Calculated properties

Formula; System; Method; Remark; Work function [eV]
MoWTa₄; slab cut parallel to the (110) plane, thickness ~9 Å, Cr replacing the outermost W atoms; r2SCAN; doubtful; 4.7